Task: estimate the PBEsol, quasi-harmonic to first order, at constant pressure, with the electrons' part, if any result for orthorhombic Fe3Ni2B4 (space group No. 71).
Answer: heat capacity at constant pressure at 300 K by PBEsol 175.5 J/(mol K)

Task: estimate the DFT (PBEsol) result for cubic Ta3Mo (space group No. 225).
Answer: mean linear expansion coefficient α at 300 K 6.256 ppm/°C, thermodynamic Grüneisen parameter γth at 300 K 1.758, isobaric heat capacity at 300 K 99.60 J/(mol K) and standard entropy at 298.15 K 146.48 J/(mol K)

Q: What does a learned potential, harmonic, at constant volume, on a structure that the potential relaxed and DFT didn't give for LiAlF4 (space group P21/c)?
A: The harmonic vibrational heat capacity at T = 298 K using a machine-learning force field (MLFF) is 113.4 J/(mol K).

Task: estimate the a learned potential, quasi-harmonic to first order, at constant pressure, on a structure that the potential relaxed and DFT didn't result for monoclinic LiFe2Co2P12 (space group No. 12).
Answer: heat capacity at constant pressure at 300 K by a learned potential 354 J/(mol K)

Q: What does PET-OMAD-S (machine-learned potential) give for cubic NbV (space group No. 221)?
A: The mean linear expansion coefficient α at 300 K is 9.562 ppm/°C, the thermodynamic Grüneisen parameter γth at 300 K is 1.681, the isobaric heat capacity at 300 K is 48.18 J/(mol K) and the standard entropy at 298.15 K is 69.16 J/(mol K).

Task: estimate the a learned potential, quasi-harmonic to first order, at constant pressure, on a structure that the potential relaxed and DFT didn't result for hexagonal Zr5Sb3P (space group No. 193).
Answer: heat capacity at constant pressure at 300 K by a learned potential 214.2 J/(mol K)

Q: What does PBEsol, quasi-harmonic to first order, at constant pressure, with the electrons' part, if any give for Y2Ag2Au (space group I4/mmm)?
A: The heat capacity at constant pressure at 300 K by PBEsol is 127.0 J/(mol K).

Task: estimate the PBEsol+DMFT at 600 K result for LiNiO2 (space group C2/m) (double counting: following, kelvin: 600).
Answer: proportion of states on the magnetic ions at the poorer edge of the DMFT band gap, defined as 0 if the gap is absent or set by a broad band 0.0 % and electronic heat capacity coefficient by DMFT 30.8 mJ/(mol K²)